triclinic Na2ZnU2(C2O4)6·4H2O (P-1); r2SCAN+U; stiffness matrix element C45 -4.8 GPa; stiffness matrix element C46 -1.3 GPa; stiffness matrix element C56 0.1 GPa
monoclinic Tl2Ag2PuSe4 (C2/m); r2SCAN+rVV10; stiffness matrix element C11 70.2 GPa; stiffness matrix element C12 29.2 GPa; stiffness matrix element C13 30.8 GPa; stiffness matrix element C22 71.7 GPa; stiffness matrix element C23 31.9 GPa; stiffness matrix element C33 54.4 GPa
Fe3Al8 (C2/c); r2SCAN; stiffness matrix element C46 -12.1 GPa
triclinic Mn4Ga11 (P-1); r2SCAN; stiffness matrix element C45 -3.1 GPa; stiffness matrix element C46 -0.2 GPa; stiffness matrix element C56 0.9 GPa
orthorhombic NiCr2O4 (Ima2); r2SCAN+U; stiffness matrix element C11 352 GPa; stiffness matrix element C12 171 GPa; stiffness matrix element C13 133 GPa; stiffness matrix element C22 227 GPa; stiffness matrix element C23 139 GPa; stiffness matrix element C33 298 GPa
tetragonal BaAg6Si2 (P4/mmm); r2SCAN; stiffness matrix element C11 129 GPa; stiffness matrix element C12 36.5 GPa; stiffness matrix element C13 71.2 GPa; stiffness matrix element C33 112 GPa; stiffness matrix element C44 46.5 GPa; stiffness matrix element C66 18.8 GPa
Ag2AlSbS4 (P1); r2SCAN; stiffness matrix element C11 46.3 GPa; stiffness matrix element C12 43.0 GPa; stiffness matrix element C13 39.3 GPa; stiffness matrix element C22 68.4 GPa; stiffness matrix element C23 45.7 GPa; stiffness matrix element C33 73.2 GPa
B2 SmCd; r2SCAN; stiffness matrix element C11 70.0 GPa; stiffness matrix element C12 49.4 GPa; stiffness matrix element C44 36.9 GPa